DFT results

1. Pt2Cu2Ga (I4/mmm): r²SCAN magnetic moment per formula unit 0.00 μB